{"compound": "InAuSb2(11-20) surface", "space_group": "P3m1", "system": "8.6 Å film", "method": "PBEsol", "surface energy [J/m²]": 0.20}
{"compound": "YCoBC", "space_group": "P4/nmm", "method": "r2SCAN with spin–orbit coupling", "orbital moments (spins along a, Co) [μB]": 0.065}
{"compound": "fcc Ac(110)/rhombohedral B(11-20)", "method": "r2SCAN+rVV10", "remark": "this method failed a lab check: work of separation", "work of separation [J/m²]": 3.04}
{"compound": "ScZn12(1 0 0) surface", "space_group": "I4/mmm", "system": "terminated by half a plane of Zn, with Zn and 4 Zn beneath", "method": "r²SCAN", "work function [eV]": 4.39}
{"compound": "C10H9CuN3O6PV", "space_group": "P-1", "method": "r2SCAN+rVV10", "volume [Å³ per atom]": 10.0}
{"compound": "Sc3ZrRh", "space_group": "C2/m", "method": "r²SCAN", "volume [Å³ per atom]": 21.1}
{"compound": "Ba2LuOsO6", "space_group": "Fm-3m", "method": "r²SCAN", "Curie Weiss temperature [K]": -385}
{"compound": "MgZnSeS", "space_group": "P3m1", "method": "r2SCAN's bands fitted to HSE06's (with spin-orbit coupling)", "band gap of the bands used, in HSE06 with spin-orbit coupling [eV]": 2.96}